compound; space group; functional; remark; formation energy [eV/atom]
dolomite-type barium titanium borate; -; r²SCANh; -; -3.08
MnRhZrO5; P21/c; r²SCAN+U; -; -2.33
Cs2PF6; Fm-3m; PBEsol; -; -2.52
BiHfSe; P3m1; r²SCAN+rVV10; -; -0.82
GdCu2Ge2; I4/mmm; r²SCAN; -; -0.54
Sr3CaN2I2; Cm; HSE06; -; -1.15
Ru3MoN2; P3m1; PET-MAD-S 1.6 (machine-learned potential); -; 0.30
Y4BiTe3; R-3m; r²SCAN+D4; -; -1.45
PdCu3Au4; P4/mmm; r²SCAN; -; -0.08
Hf5Ru6In; Immm; r²SCAN; -; -0.78
SrHgF4; P4/mmm; SevenNet-0 (machine-learned potential); -; -2.64
Cu5In2; Cccm; LDA; doubtful: it includes the strain energy of another functional's geometry; 0.00
InBPAs; Pmm2; revTPSS; doubtful: it includes the strain energy of another functional's geometry; 0.07
CsBiF4; C2; SCAN+rVV10; doubtful: it includes the strain energy of another functional's geometry; -2.70
TaNbPdAu; P4mm; r²SCAN; -; -0.21
Sr2Ca2P2S; I4/mmm; LDA; -; -1.29